Simulation summary

At the r2SCAN+rVV10 level, Hg3PCl3 (space group P-3m1) shows a unit cell volume of 366.7 Å³ and a number of atoms in the cell of 14.